DFT results

Calculations on tetragonal Se5 Ta1 V1 (I4mm, #107) with PBE yield a unit cell volume (Z = 2) of 525.4 Å³ and a volume per atom of 37.53 Å³.

Calculations on LuInScAlO6 (R3) with MACE-MPA-0 (machine-learned potential) yield a unit cell volume (hexagonal axes, Z = 3) of 352.4 Å³ and a volume per atom of 11.75 Å³.

Calculations on tetragonal Cl1 Lu3 O4 (P4/mmm, #123) with HSE06 yield a cell volume V of 129.4 Å³ and a number of atoms in the cell of 8.

Calculations on monoclinic Be2 Mg1 S3 (Cc, #9) with PET-OMat-S (machine-learned potential) yield a cell volume V of 408.2 Å³, a number of formula units Z of 4 and a volume per atom of 17.01 Å³.

Calculations on Bi2Te3 (Pnma) with HSE06+D3 yield a cell volume (20 atoms) of 696.4 Å³ and a volume per atom of 34.82 Å³.

With r2SCAN, we obtain for rhombohedral Cs1 Ho1 S2 (R-3m, #166) (remark: not the ground state; doubtful: the cell isn't fully relaxed) a cell volume (hexagonal axes, 12 atoms) of 347.3 Å³ and a volume per atom of 28.94 Å³.

Calculations on triclinic O16 Pb2 Se7 (P1, #1) with PBEsol yield a volume of the conventional unit cell of 431.8 Å³ and a number of formula units Z of 1.

With PET-MAD-S 1.6 (machine-learned potential), we obtain for tetragonal Au1 Sn1 (P4/mmm, #123) (remark: doubtful) a conventional cell volume of 43.18 Å³, a number of atoms in the cell of 2 and a volume per atom of 21.59 Å³.

With HSE06, we obtain for ZnGaGeN3 (Cc) a cell volume (Z = 4) of 273.4 Å³.

Calculations on cubic Hf4 Pt9 Rh3 (Pm-3m, #221) with r2SCAN yield a cell volume (32 atoms) of 504.6 Å³ and a volume per atom of 15.77 Å³.

Calculations on orthorhombic Nb1 Ta1 (Cmme, #67) with r2SCAN yield a unit-cell volume of 144.3 Å³, a number of formula units Z of 4 and a volume per atom of 18.04 Å³.

With r2SCAN, we obtain for LaSc2Ga3 (P4/mmm) a unit cell volume (Z = 1) of 126.7 Å³ and a volume per atom of 21.11 Å³.

Calculations on trigonal Cr5 K1 N4 O2 (P-3m1, #164) with r2SCAN yield a volume of the conventional unit cell (Z = 1) of 118.7 Å³.

With r2SCAN, we obtain for monoclinic Al1 N5 Ni2 Zr2 (C2/m, #12) a unit cell volume (40 atoms) of 452.4 Å³ and a volume per atom of 11.31 Å³.

With PBEsol, we obtain for monoclinic Al4 Ni7 Pt1 (Pm, #6) a unit cell volume of 139.8 Å³ and a number of atoms in the cell of 12.

Calculations on orthorhombic Ir2 Ta1 Ti3 (Cmmm, #65) with LDA yield a cell volume (12 atoms) of 177.1 Å³ and a volume per atom of 14.76 Å³.

Calculations on trigonal Al12 Au7 La2 (P-3, #147) with r2SCAN yield a cell volume V (21 atoms) of 395.0 Å³ and a volume per atom of 18.81 Å³.

Calculations on tetragonal Hf1 Sn8 Ti3 (P422, #89) with optPBE-vdW yield a cell volume V of 286.1 Å³ and a number of formula units Z of 1.

Calculations on cubic H2 Mo1 (Fm-3m, #225) with r2SCAN yield a volume of the conventional unit cell of 84.84 Å³, a number of formula units Z of 4 and a volume per atom of 7.070 Å³.

Calculations on rhombohedral Be1 Pb3 S1 Te3 (R3m, #160) with r2SCAN0 yield a volume of the conventional unit cell (hexagonal axes, Z = 3) of 813.6 Å³.

With r2SCAN+rVV10, we obtain for NbOCl2 (Fddd) a cell volume of 2797 Å³ and a number of formula units Z of 32.

Calculations on η2-AlCu (C2/m, #12) with r2SCAN yield a cell volume (20 atoms) of 273.7 Å³.

Calculations on monoclinic GeP (C2/m, #12) with r2SCANh yield a cell volume (Z = 12) of 549.6 Å³ and a volume per atom of 22.90 Å³.

Calculations on trigonal Nb1 S3 Te1 V1 (P3m1, #156) with LDA yield a unit cell volume of 112.6 Å³ and a number of atoms in the cell of 6.